DFT results

Formula & Space group & Case & Functional & Remark & Result \\
\hline
tetragonal WBaO$_4$ & - & +2.4% [110]/[001] shear strain & PBEsol & - & strain energy per atom 0.797 meV atom⁻¹; τ$_{shear}$ 0.644 GPa \\
AuPdRhHf & Pmmm & - & r2SCAN & - & plasma energy 2.52 eV; square root of the mean-square Fermi velocity 5.41 ×10⁵ m/s; product of resistivity and mean free path 52.2 ×10⁻¹⁶ Ω m²; minimum plasma frequency 2.46 eV; maximum plasma frequency 2.60 eV; ρ × λ (best axis) 49.7 ×10⁻¹⁶ Ω m² \\
Mg$_2$SiO$_4$ & P-3m1 & fluorine dopant on an oxygen site (F$_\text{O}$), on the 6i (0.19, 0.81, 0.22) site & HSE06 & - & (-/+) level relative to the valence band maximum 5.19 eV; (-/+) level's depth below the conduction band minimum 1.48 eV \\
Ag$_2$CaS$_2$ & I4$_1$/amd & - & r2SCAN & - & formation energy -1.0 eV atom⁻¹ \\
TiNbP & Pnma & - & r2SCAN & - & principal component of the electric field gradient at the titanium site -1.13 ×10²¹ V/m²; η$_Q$(Ti) 0.61; modulus of the titanium nuclear quadrupole coupling e²Qq/h 6.72 MHz; highest pure quadrupole resonance frequency of titanium 1.38 MHz; principal component of the electric field gradient at the niobium site -3.69 ×10²¹ V/m²; η$_Q$(Nb) 0.30 \\
Al$_2$MnTa & P4/mmm & at the lattice parameters of VMnAl$_2$ & PBEsol & - & electronic density of states near the Fermi level (within about 0.2 eV) 0.534 states/eV per atom; degree of spin polarisation around E$_F$ -18.38 %; Voigt–Reuss–Hill shear modulus 79.20 GPa; Hill-averaged Young's modulus 209.6 GPa; elastic stiffness constant C$_{11}$ 447.8 GPa; elastic stiffness constant C$_{12}$ 81.75 GPa \\
(112)-oriented Al$_2$Au$_2$Sr surface & P4/nmm & top layer AuAl, then Sr$_2$Au$_2$Al$_2$ & r2SCAN & - & scalar surface stress ½ Tr f (positive if tensile) 0.7 N/m \\
Fe$_3$Ca$_2$O$_8$ & P-1 & - & r2SCAN+U & - & iron 3d occupation number per atom 5.6; centroid of the occupied Fe 3d PDOS (E$_{VBM}$ = 0) -5.48 eV; oxygen 2p occupation number per atom 5.0; centroid of the occupied O 2p PDOS (E$_{VBM}$ = 0) -2.63 eV \\
Ga$_4$Ni$_8$Sc$_3$ & Fm-3m & - & r2SCAN & - & Re ε$_r$ at 633 nm wavelength -7.1; Im(ε) at 633 nm 17 \\
SrGe3S4 & Pm & - & r2SCAN & - & Pugh ratio (K/G) 1.53; longitudinal speed of sound 4.31 km/s; S-wave velocity V$_S$ 2.55 km/s; average acoustic velocity 2.82 km/s; Debye temperature (Θ$_D$) 298 K; glass limit of κ$_{lat}$ 0.66 W/(m·K) \\
paramontroseite VO$_2$ & Pnma & zirconium dopant on a vanadium site (Zr$_\text{V}$), 1 of 8 replaced & HSE06 & - & total magnetic moment per cell 7 μ_B \\
α-ZnC$_2$O$_4$·2H$_2$O & - & - & r2SCAN+rVV10 and r2SCAN & - & frequency of the strongest Raman-active phonon 3446 1/cm; area fraction of the most intense Raman line in per cent 32; Raman scattering efficiency S of the strongest mode 110 ×10⁻⁹ per cm per sr; Raman scattering efficiency dS/dΩ summed over all modes 340 ×10⁻⁹ per cm per sr; ⟨ε$_∞$⟩ 2.59 \\
Ti5TaRh2 & I4/mmm & - & r2SCAN & - & formation energy -0.4 eV atom⁻¹ \\
Zr6AlSnC2 & Fm-3m & - & SOGGA & - & electronic density of states near the Fermi level (within about 0.2 eV) 0.541 states/eV per atom \\
GaMn$_2$Ti$_5$ & I4/mmm & - & r2SCAN & - & magnetization 0.35 T; degree of spin polarisation at the Fermi energy 67 % \\
Er$_4$Te$_4$O$_{26}$S$_4$ & P-1 & - & r2SCAN & - & erbium 5d occupation number per atom 1.2; centroid of the occupied Er 5d PDOS (E$_{VBM}$ = 0) -3.60 eV; tellurium 5s occupation number per atom 1.4; centroid of the occupied Te 5s PDOS (E$_{VBM}$ = 0) -7.62 eV; tellurium 5p occupation number per atom 1.9; centroid of the occupied Te 5p PDOS (E$_{VBM}$ = 0) -3.66 eV \\
Al$_6$PtPd$_2$ & I4/mcm & - & r2SCAN & - & volume 16 Å^3/atom \\
Ag$_3$YSe$_3$ & R-3 & - & r2SCAN & - & frequency of the strongest IR mode 143 1/cm; IR intensity of the most intense mode 626 km/mol; total IR intensity 1554 km/mol; highest longitudinal-optic (LO) polar mode frequency 204 1/cm \\
NbRuGe & P-62m & - & r2SCAN & - & plasma energy 2.79 eV; square root of the mean-square Fermi velocity 2.44 ×10⁵ m/s; product of resistivity and mean free path 16.6 ×10⁻¹⁶ Ω m²; minimum plasma frequency 1.98 eV; maximum plasma frequency 3.95 eV; ρ × λ (best axis) 8.76 ×10⁻¹⁶ Ω m² \\
tetragonal Sr$_4$As$_2$O(001)/cubic GaAs(100) & - & - & r2SCAN+rVV10 & - & work of separation 1.03 J m⁻²; minimum distance across the interface d$_{min}$ 2.43 angstrom; interface dipole barrier -1.61 eV \\
Pd$_8$NbTi$_3$ & C2/m & - & PBEsol & - & electronic density of states near the Fermi level (within about 0.4 eV) 0.644 states/eV per atom \\
La$_2$SrS$_2$F$_4$ & I4/mmm & zirconium dopant on a lanthanum site (Zr$_\text{La}$) & r2SCAN with HSE06 band edges & further charges may be stable & E$_{ZPL}$ (hole capture, initial charge 0) 2.15 eV; relaxation energy for hole capture in charge state 0 0.53 eV; average phonon energy ⟨ħω⟩ for hole trapping at a defect of charge 0 34 meV; lower bound to the Huang-Rhys S factor for hole capture at a centre in charge state 0 15.5; classical NMP hole-capture barrier (initial charge state 0) 1.24 eV; peak photon energy emitted if hole capture by the 0 charge state is radiative 1.62 eV \\
Lu$_2$BaS$_4$ & Pnma & - & r2SCAN & - & band gap pressure coefficient -43.5 meV/GPa; calculated band-gap deformation potential dE_g/d ln V 2.97 eV; calculated direct band gap deformation potential ∂E$_g$,dir/∂ln V 2.97 eV; bulk modulus −V(∂P/∂V) 68.2 GPa \\
In$_2$Ca$_3$Si$_4$ & C2/m & - & r2SCAN & - & principal component of the electric field gradient at the indium site 9.71 ×10²¹ V/m²; η$_Q$(In) 0.50; modulus of the indium nuclear quadrupole coupling e²Qq/h 181 MHz; highest pure quadrupole resonance frequency of indium 29.6 MHz \\